{"formula": "PbF2", "sg": "P-62c", "xc": "DFT-r2SCAN", "cell volume [Å³]": 287.8, "number of formula units Z": 6}
{"formula": "IrAl3", "sg": "P63/mmc", "xc": "r2SCAN+SOC", "cell volume (8 atoms) [Å³]": 122.2, "volume per atom [Å³]": 15.27}
{"formula": "IrTeI", "sg": "No. 164", "xc": "r2SCAN+rVV10", "cell volume [Å³]": 163.9, "number of atoms in the cell": 6}
{"formula": "Ag2Au6Sb", "sg": "C2/m", "xc": "DFT-r2SCAN", "cell volume (18 atoms) [Å³]": 337.0}
{"formula": "Pt₃Fe₅", "sg": "No. 65", "xc": "DFT-r2SCAN", "cell volume [Å³]": 217.1, "number of atoms in the cell": 16}
{"formula": "MgCdSSe", "sg": "P3m1", "xc": "PET-MAD-S 1.6 (machine-learned potential)", "cell volume (4 atoms) [Å³]": 102.9}
{"formula": "ZrSrO₃", "sg": "No. 74", "xc": "DFT-r2SCAN", "cell volume (Z = 4) [Å³]": 278.5}
{"formula": "Ni₄MoReTi₆", "sg": "No. 139", "xc": "DFT-HSE06", "cell volume [Å³]": 336.9, "number of formula units Z": 2}